Calculated properties

[HSE06+D3] InGa35Se36 (space group P3m1): E_form = -0.67 eV per atom